formula & space group & functional & result \\
\hline
La3ZnO & Imma & r2SCAN+rVV10 & mean phonon frequency (La) 93 cm-1; mean phonon frequency (Zn) 99 cm-1; mean phonon frequency (O) 319 cm-1 \\
Ba$_2$N$_3$Nb & C2/c & r2SCAN shifted to the HSE06 gap & refractive index at 589 nm (nearly perpendicular to the bc plane) 2.53; refractive index at 589 nm (along b) 2.60; refractive index at 589 nm (at 9° from c) 2.61 \\